compound  space group  theory  result
triclinic C13H9CdN5S5  P-1, No. 2  r²SCAN+rVV10  energy above the convex hull 249 meV atom⁻¹; cohesive energy per atom 4.86 eV atom⁻¹; mass per unit volume 1.88 g/cm^3
monoclinic strontium zinc tungstate (Sr2ZnWO6)  P21/c, No. 14  r²SCAN  energy above the convex hull 0.0 meV atom⁻¹; cohesive energy per atom 5.72 eV atom⁻¹; mass per unit volume 6.92 g/cm^3; formation energy with SOC -2.703 eV atom⁻¹